Computed values

Crystal	Space group	Functional	Electrons per atom (filled shells, Dy 5d)	Band centre from the Fermi level (filled shells, Dy 5d) [eV]	Electrons per atom (filled shells, Rh 4d)	Band centre from the Fermi level (filled shells, Rh 4d) [eV]	Electrons per atom (filled shells, Si 3p)	Band centre from the Fermi level (filled shells, Si 3p) [eV]
Dy2Rh3Si5	C2/c	r²SCAN	2.3	-3.13	8.4	-3.65	2.7	-4.17